Simulation summary

RbAgTiBr6 (P312) by r2SCAN+rVV10 → theoretical minimum direct band gap 1.10 eV
iron gallium vanadium oxide Fe2GaVO6 (Pna21) by r2SCAN+U → theoretical minimum direct band gap 1.27 eV
Tl2CmP2S7 (C2/m) by r2SCAN+rVV10 → theoretical minimum direct band gap 2.35 eV
gadolinium indium oxide Gd3InO6 (R-3) by HSE → theoretical minimum direct band gap 5.20 eV